DFT results

Calculations on La₄O₃ in I4/mmm ((001) in-plane biaxial strain of +1%) with DFT (r2SCAN) yield a volume of 20 Å³ per atom. Calculations on B2AsP in P-4m2 (3 + 3 superlattice) with hybrid DFT (HSE06) yield a volume of 13 Å³ per atom.